DFT results

Br4 Rb2 S1 [I4/mmm, no. 139] by AM05 (remark: doubtful) → hole effective mass m_h* harmonically averaged over directions 7.243 m0
Ca2 Cr1 Mo1 O6 [P2₁/c, no. 14] by r²SCAN+U → energy above the convex hull 5 meV atom⁻¹, mass density 4.76 g/cm^3